Simulation summary

Within r²SCAN, SmMg2Cu9 [P63/mmc] is found to have an unscreened Drude plasma frequency ħω_p of 4.15 eV, a smallest principal value of unscreened ħω_p of 3.40 eV, a lowest plasmon energy ħω_pl of 9.51 eV, a −ε′/ε″ (633 nm) of 1.5, an absorptance averaged over the solar spectrum in the opaque limit of 23 % and a visible light transmittance of a 10 nm film of 38 %.
Within r²SCAN+U, SrMnF$_4$ [Cmcm] is found to have a NN Mn–F separation of 2.02 angstrom and a NN Sr–F separation of 2.49 angstrom.
CaAl$_2$Se$_4$ [Cccm] was studied in MACE-MPA-0 (machine-learned potential), where its min. optical phonon freq. at Γ (imag. as negative) equals 30.19 cm⁻¹.
NbBO4 [I41/amd] was studied in MPB, on r²SCAN with the gap of HSE06, where its shortest anomalous-dispersion wavelength λ$_{min}$ of a waveguide equals 557 nm.